Computed values

We ran r2SCAN+rVV10 on MgIn2Cl6 (space group R3) and found that its unit cell volume (hexagonal axes, Z = 3) is 707.9 Å³.

We ran r2SCAN meta-GGA on ZnSnO3 (zinc tin oxide) (space group Pnc2, orthorhombic) and found that its volume of the conventional unit cell is 220.5 Å³ and its number of formula units Z is 4.